Simulation summary

compound, theory, remark, Allen-Feldman thermal conductivity at 100 K [W/mK], Allen-Feldman thermal conductivity at 150 K [W/mK], Allen-Feldman thermal conductivity at 200 K [W/mK], Allen-Feldman thermal conductivity at 250 K [W/mK], Allen-Feldman thermal conductivity at 400 K [W/mK], Allen-Feldman thermal conductivity at 500 K [W/mK]
"SiO2–Bi2O3–PbO glass (46.7 mol% SiO2, 19.8 mol% Bi2O3, 33.5 mol% PbO)", r2SCAN+rVV10, a learned potential made the glass; this method failed its lab check; its conductivities tend to be low, 0.246, 0.311, 0.355, 0.387, 0.442, 0.461